Computed values

Al5Co2Ta [I4/mmm] by DFT (r2SCAN) => cell volume V (16 atoms) 215.8 Å³
AcLaNa2S4 [R-3m] by r²SCAN+rVV10 => cell volume V (hexagonal axes, Z = 3) 624.2 Å³